First-principles data

Compound & Space group & Case & Functional & avg. transverse strain ε$_{T}$ [%] \\
\hline
w-BN & P6$_{3}$mc & -1.2% [11-20] uniaxial strain & r2SCAN & 0.111 \\
LaIrPdSb2 & P4/nmm & -3% uniaxial strain along [001] & r2SCAN & 1.278 \\